Simulation summary

[r2SCAN+rVV10 with HSE06 band edges] tetragonal AlInP₂ (112) [zincblende (110)]/monoclinic Cu₂SiSe₃ (010) interface: valence band step from Cu₂SiSe₃ to AlInP₂ = -0.606 eV, conduction band step from Cu₂SiSe₃ to AlInP₂ = 0.168 eV
[r²SCAN] intermetallic Pd₂CuHg [P4/mmm, #123]: compression modulus = 149 GPa
[r²SCAN] zinc scandium niobium nitride (Zn₂ScNbN₄) [Pm, #6]: atomic volume = 11.6 A^3/atom
[r2SCAN+rVV10] lanthanum platinum chloride (La₇PtCl₁₂) [R3̄, #148]: number of electrons in occupied 5d states per La atom = 1.7, normalized first moment of the occupied La 5d projected density of states about EF = -3.41 eV, number of electrons in occupied 4f states per La atom = 0.2, normalized first moment of the occupied La 4f projected density of states about EF = -3.45 eV, number of electrons in occupied 5d states per Pt atom = 8.5, normalized first moment of the occupied Pt 5d projected density of states about EF = -4.06 eV
[r²SCAN] scandium zirconium fluoride (ScZr₃F₁₅) [R3̄c, #167]: atomic volume = 12.3 A^3/atom
[r2SCAN with HSE06 band edges] magnesium tantalum oxide (MgTa₂O₆) [Pbcn, #60], Ta_Mg center (remark: further charges may be stable): (+3/+2) CTL above the VBM = 4.23 eV, (+3/+2) CTL below the CBM = 1.53 eV, (+2/+1) CTL above the VBM = 4.75 eV, (+2/+1) CTL below the CBM = 1.00 eV
[HSE06 with spin–orbit coupling] lithium antimonide (Li₂Sb) [P6̄2c, #190]: σa/τ (undoped, 300 K) = 6.8 ×10¹⁸ per Ω m s, σa/τ (undoped, 600 K) = 6.6 ×10¹⁸ per Ω m s, σa/τ (undoped, 900 K) = 6.5 ×10¹⁸ per Ω m s, undoped electrical conductivity over relaxation time along the c axis at 300 K = 790 ×10¹⁸ per Ω m s, undoped electrical conductivity over relaxation time along the c axis at 600 K = 730 ×10¹⁸ per Ω m s, undoped electrical conductivity over relaxation time along the c axis at 900 K = 710 ×10¹⁸ per Ω m s
[LDA] intermetallic Ti₂Ni [I4/mmm, #139], +2.4% biaxial strain in the (001) plane: lowest q = 0 optical phonon frequency ν_opt (minus sign if imaginary) = 169.6 1/cm
[r²SCAN] potassium europium fluoride (K₂EuF₆) [Immm, #71]: dNN(Eu–F) = 2.18 Å, dNN(K–F) = 2.66 Å
[r2SCAN with HSE06 band edges] zinc-blende GeSi [F-43m], Cr on Ge's site, in the growth that favours it most: defect formation energy at the valence band maximum (q = 0) = 3.07 eV, defect formation energy at the valence band maximum (q = -1) = 3.75 eV, defect formation energy at the valence band maximum (q = -2) = 5.06 eV
[r2SCAN with HSE06 band edges] Sn2O(SO4) [No. 114], Nd incorporated on the Sn sublattice, site 8e at 0.01 0.16 0.13 (remark: 4f levels left out): (+1/0) CTL above the VBM = 3.16 eV, (+1/0) CTL below the CBM = 1.43 eV
[PET-OMat-S (machine-learned potential)] Ba4CoCuO6 [C2/m]: atomic volume = 18.2 A^3/atom
[r2SCAN with HSE06 band edges] diamond cubic Si [Fd3̄m, #227], Au_Si center: (+1/0) CTL above the VBM = 0.45 eV, (+1/0) CTL below the CBM = 0.70 eV, (0/-1) CTL above the VBM = 0.80 eV, (0/-1) CTL below the CBM = 0.34 eV; vs lab value: Si (Fd-3m): defect level above the valence band = 0.35 eV (for Au, donor level), defect level below the conduction band = 0.76 eV (for Au, donor level), defect level above the valence band = 0.61 eV (for Au, acceptor, substitutional), defect level below the conduction band = 0.55 eV (for Au, acceptor level)
[r²SCAN] Ta4Sn [C2/m]: imaginary part of the interband dielectric function at 0.5 eV = 69, imaginary part of the interband dielectric function at 0.75 eV = 60, imaginary part of the interband dielectric function at 1 eV = 42, imaginary part of the interband dielectric function at 1.25 eV = 36, imaginary part of the interband dielectric function at 1.5 eV = 31, imaginary part of the interband dielectric function at 2 eV = 27
[r²SCAN] barium calcium silicide (BaCaSi) [Pnma, #62]: mean Ba on-site force constant = 45 N/m, mean Ca on-site force constant = 62 N/m, mean Si on-site force constant = 60 N/m
[r²SCAN] Zn₂SiO₄ [Pnma, #62]: splitting of the top two valence bands = 0.00 eV
[r2SCAN+SOC] intermetallic Mg₆RhAg₂ (101̄0) [P3̄m1, #164], 8.0 Å film: surface energy γ = 0.98 J/m²
[HSE06] orthorhombic KMnF₃ [Pnma, #62]: calculated direct band gap = 5.33 eV
[r²SCAN] intermetallic Ta₂Rh₃Pd₃ [Pmmm, #47]: Fermi-level DOS including spin-orbit effects = 0.48 per eV per atom
[r²SCAN] intermetallic V₄Ru₅Zn [P4/mmm, #123]: imaginary part of the interband dielectric function at 0.5 eV = 64, imaginary part of the interband dielectric function at 0.75 eV = 48, imaginary part of the interband dielectric function at 1 eV = 32, imaginary part of the interband dielectric function at 1.25 eV = 32, imaginary part of the interband dielectric function at 1.5 eV = 41, imaginary part of the interband dielectric function at 2 eV = 42
[r2SCAN+rVV10] potassium indium selenide (K₉InSe₇) [P2₁/c, #14]: number of electrons in occupied 3p states per K atom = 6.0, K 3p-band center vs. VBM (occupied states) = -13.41 eV, number of electrons in occupied 5s states per In atom = 1.0, In 5s-band center vs. VBM (occupied states) = -5.54 eV, number of electrons in occupied 5p states per In atom = 1.7, number of electrons in occupied 4p states per Se atom = 5.1
[r2SCAN+rVV10] tetragonal BaNb₄O₆ (001)/cubic KBr (100) (remark: this method failed a lab check: work of separation): interface separation energy = 0.45 J/m²
[r²SCAN] CaSc2SiN4 [Cmcm]: electron effective mass for density of states calculations = 0.53 m_e, effective density of states for electrons at T = 300 K = 9.7e+18 per cm³, gap to the next-higher conduction band = 0.48 eV, effective mass of a hole (m*h) = 0.73 m_e, hole density-of-states effective mass = 0.82 m_e, effective valence band density of states (300 K) = 1.9e+19 per cm³
[r²SCAN] ScZr2 [Cmcm]: √⟨u²⟩ per Cartesian component for Sc at 298 K = 0.089 Å, √⟨u²⟩ per Cartesian component for Zr at 298 K = 0.081 Å